crystal	symmetry	functional	remark	result
Nb3Tc2Ru2Zn2	I4/mmm	GGA-PBEsol	-	volume of the unit cell 267.8 Å³; number of atoms in the cell 18
Rb2Al2As2O7	P-3m1	r²SCAN	-	volume of the unit cell 224.0 Å³; number of formula units Z 1; volume per atom 17.23 Å³
HAlO2	Pmn21	GGA-PBEsol	-	volume of the unit cell 55.92 Å³; number of formula units Z 2
NdNiGa2	Cmmm	r²SCAN	-	volume of the unit cell 302.1 Å³; number of atoms in the cell 16; volume per atom 18.88 Å³
PtCu2Al	Cmmm	EAM (force field)	doubtful: it relaxed to a cell whose proportions differ from the given one's by over 8%	volume of the unit cell 105.7 Å³; number of formula units Z 2
Si4GePt3	R3	r²SCAN	-	volume of the unit cell (hexagonal axes) 407.5 Å³; number of atoms in the cell 24
Ge5SiN8	Pm	GGA-PBE	-	volume of the unit cell 176.1 Å³; number of atoms in the cell 14; volume per atom 12.58 Å³
wurtz-stannite Li2CdGeS4	-	r²SCAN	-	volume of the unit cell 341.2 Å³; number of formula units Z 2
KCoOsP2	I-4m2	r²SCAN	-	volume of the unit cell 191.8 Å³; number of formula units Z 2
GeSc2Te4	I-4m2	SevenNet-0 (machine-learned potential)	-	volume of the unit cell (14 atoms) 414.9 Å³
Mn2FeSn	F-43m	PET-OMat-S (machine-learned potential)	-	volume of the unit cell 216.5 Å³; number of atoms in the cell 16
ZrTiOSe	P-6m2	r²SCAN	-	volume of the unit cell (8 atoms) 118.0 Å³
Nb3Se8Br4	P-1	r²SCAN+rVV10	-	volume of the unit cell (Z = 2) 794.7 Å³; volume per atom 26.49 Å³
Ba2Sr2CaTi5O15	Pm	r²SCAN	-	volume of the unit cell 307.5 Å³; number of formula units Z 1; volume per atom 12.30 Å³
BaLa2ZnO5	I4/mcm	DFT-LDA	-	volume of the unit cell (36 atoms) 522.4 Å³
CsNaO	P4/nmm	TM	doubtful: it relaxed to a cell whose proportions differ from the given one's by over 8%	volume of the unit cell 123.5 Å³; number of atoms in the cell 6